Computed values

PW91 gives AgCuNiSn (F-43m) a volume of the conventional unit cell (16 atoms) of 247.7 Å³. DFT-PBE predicts that CaPb (P4/mmm) has a cell volume (2 atoms) of 60.67 Å³ and a volume per atom of 30.34 Å³. PET-OMAD-S+D3(BJ) (machine-learned potential) predicts that Nb2O5 (P-1) has a cell volume of 87.29 Å³ and a number of formula units Z of 1. MS-B86bl predicts that Ga3SiCP3 (Pm) has a volume of the unit cell (Z = 1) of 139.8 Å³. r²SCAN+rVV10 predicts that AsTeSe (C2/m) has a volume of the conventional unit cell of 327.0 Å³ and a number of formula units Z of 4. DFT-r2SCAN predicts that CaTi(SO4)3 (R3c) has a unit cell volume (hexagonal axes, Z = 6) of 1489 Å³. r²SCAN+rVV10 predicts that NbFeSb (F-43m) has a unit cell volume (12 atoms) of 206.2 Å³ and a volume per atom of 17.19 Å³. r²SCAN+U gives NiVO3 (P-1) a unit cell volume (10 atoms) of 98.30 Å³.